## Hf2CoB2 in Cmmm
r2SCAN results
colour parameter L*: 71
CIE 1976 a* coordinate: 0.00
CIE 1976 b* coordinate: -3
chroma C*: 3

## Ag2Au2In in C2/m
r2SCAN results
colour parameter L*: 89
CIE 1976 a* coordinate: 0.00
CIE 1976 b* coordinate: 5
chroma C*: 5

## intermetallic Mg₆PdCu in I4/mmm, No. 139
r2SCAN results
colour parameter L*: 91
CIE 1976 a* coordinate: 0.00
CIE 1976 b* coordinate: -2
chroma C*: 2

## intermetallic ScPd₉Bi₂ in P4/mmm, No. 123
r2SCAN results
colour parameter L*: 83
CIE 1976 a* coordinate: 0.00
CIE 1976 b* coordinate: 2
chroma C*: 2

## intermetallic LaMg₅Rh₆ in Cmmm, No. 65
r2SCAN results
colour parameter L*: 80
CIE 1976 a* coordinate: 0.00
CIE 1976 b* coordinate: 4
chroma C*: 4

## intermetallic ZnIn in P2₁/m, No. 11
r2SCAN results
colour parameter L*: 92
CIE 1976 a* coordinate: 0.00
CIE 1976 b* coordinate: -2
chroma C*: 2

## intermetallic Sc₄ZrCu in P4/mmm, No. 123
r2SCAN results
colour parameter L*: 75
CIE 1976 a* coordinate: 6
CIE 1976 b* coordinate: 5
chroma C*: 8

## NiCuAs in P4/nmm
r2SCAN results
colour parameter L*: 75
CIE 1976 a* coordinate: 2
CIE 1976 b* coordinate: 6
chroma C*: 7

## NbW4Mo5 in P4/mmm
r2SCAN results
colour parameter L*: 79
CIE 1976 a* coordinate: 2
CIE 1976 b* coordinate: 0.00
chroma C*: 2

## intermetallic MgNi₅Ga₂ in I4/mmm, No. 139
r2SCAN results
colour parameter L*: 79
CIE 1976 a* coordinate: 0.00
CIE 1976 b* coordinate: 7
chroma C*: 7

## intermetallic Hf₃Au₄ in I4/mmm, No. 139
r2SCAN results
colour parameter L*: 75
CIE 1976 a* coordinate: 1
CIE 1976 b* coordinate: -3
chroma C*: 4

## Fe3Rh4Al in Pmmm
r2SCAN results
colour parameter L*: 79
CIE 1976 a* coordinate: 1
CIE 1976 b* coordinate: 0.00
chroma C*: 1